Simulation summary

Q: What does r2SCAN+U give for Br6 Na1 Np1 Tl1 (P-31c, no. 163)?
A: The average volume per atom is 37.4 Å³ per atom.

Q: What does r2SCAN+rVV10 give for Cu1 Hf1 Rb1 S1 Te2 (Cmcm, no. 63)?
A: The average volume per atom is 26.7 Å³ per atom.